t-ZrO$_2$ by HSEsol -> calculated energy band gap 5.66 eV [experiment: band gap 5.8 eV (tetragonal)]
cubic ordered Sn$_{0.5}$Ge$_{0.5}$ (space group F$\bar{4}$3m), (001) in-plane biaxial strain of +4.5%, no out-of-plane cell relaxation by GGA-PBEsol -> calculated energy band gap 0.00 eV
orthorhombic SrCaSi (space group Pnma) by HSE -> calculated energy band gap 0.85 eV
AgCdPO4 (space group I-4) by HSE -> calculated energy band gap 3.05 eV
orthorhombic LaTiO$_2$N (space group Imma) by r²SCAN -> calculated energy band gap 1.27 eV
monoclinic InGaAlSb$_3$ (space group Cm), -1.5% axial strain in the [001] direction by TPSSh (remark: doubtful: the k-mesh, or the interpolation on it, may be too coarse) -> calculated energy band gap 0.92 eV
rhombohedral PuAm$_6$O$_{12}$ (space group R$\bar{3}$) by r2SCAN+U -> calculated energy band gap 0.00 eV
triclinic In$_3$AsTe$_6$ (space group P$\bar{1}$) by DD-r2SCANH with spin-orbit coupling -> calculated energy band gap 0.79 eV